{"compound": "NpPS", "space_group": "#8", "method": "DFT-r2SCAN", "theoretical E_g [eV]": 0.00}
{"compound": "Ag2AuAl", "space_group": "#123", "method": "SOGGA", "E_f [eV per atom]": -0.09}
{"compound": "YNb6Sn6", "space_group": "#191", "method": "DFT-r2SCAN", "interband imaginary permittivity ε″ at 0.5 eV": 62, "interband imaginary permittivity ε″ at 0.75 eV": 53, "interband imaginary permittivity ε″ at 1 eV": 37, "interband imaginary permittivity ε″ at 1.25 eV": 35, "interband imaginary permittivity ε″ at 1.5 eV": 29, "interband imaginary permittivity ε″ at 2 eV": 19}
{"compound": "La4Al3Sn", "space_group": "#25", "method": "DFT-r2SCAN", "E_f [eV per atom]": -0.56}